## RuWO5 (ruthenium tungsten oxide) (Pmma, No. 51), (100)-oriented surface, film 9.6 angstroms in thickness
mBEEF results
work function: 4.8 eV

## Mn2Co3Ge (R-3m), (10-17) surface
r2SCAN results
work function: 4.7 eV

## Ru3Zn (P-3m1), (0001) surface
r2SCAN results
work function: 4.6 eV

## UIrSi3 (uranium iridium silicide) (I4mm, No. 107), (101)-oriented surface, top layer half a plane of U, then Si
r2SCAN results
work function: 3.4 eV